Calculated properties

We ran r²SCAN shifted to the HSE06 gap on OsAc6O12 in #148 and found that its RI (long-wavelength limit) is 2.12, its high-frequency dielectric constant is 4.50, its refractive index at a wavelength of 589 nm is 2.15, its long-wavelength birefringence is 0.142, its birefringence at a wavelength of 589 nm is 0.155 and its optical absorption edge at 1 μm⁻¹ (direct transitions only) is 1.54 eV.

We ran HSE06 hybrid DFT on Si3Ge2Sn in #119 and found that its calculated electronic band gap is 0.70 eV.

We ran r2SCAN meta-GGA on IrZr3S in #63 and found that its (ρλ)_max (worst transport axis) is 35.7 ×10⁻¹⁶ Ω m².

We ran r2SCAN meta-GGA on a neutral missing zinc atom in Zn4Se3S in #160 (3a site (0, 0, 0.25), Zn-rich conditions) and found that its unrelaxed formation energy E_f is 3.88 eV and its change in total magnetization is 0.0 μB.

We ran r2SCAN meta-GGA on Ga2In3Zn9 in #71 and found that its Re ε_r at 633 nm wavelength is -41 and its ε_2 at 633 nm is 18.

We ran r²SCAN+rVV10 on CrMoSe2S2 in P-6m2 (at 300 K) and found that its lattice thermal conductivity along the a axis within a single 100 nm grain is 28 W m⁻¹ K⁻¹, its phonon thermal conductivity in the b direction inside one 100 nm grain is 28 W m⁻¹ K⁻¹ and its lattice thermal conductivity κ_L of an individual 100 nm crystallite along the c axis is 0.53 W m⁻¹ K⁻¹.

We ran r²SCAN+U and r²SCAN+U+rVV10 on C4H14N2O10Te2V2 in #2 and found that its highest LO frequency of the IR-active modes is 3372 1/cm.

When Ga2Se3O12 in #148 is calculated with r2SCAN meta-GGA, the (s11 + s12) at T = 0 K is 10.7 1/TPa, the compliance coefficient S13 (0 K) is -4.87 1/TPa and the compliance coefficient S33 (0 K) is 15.6 1/TPa.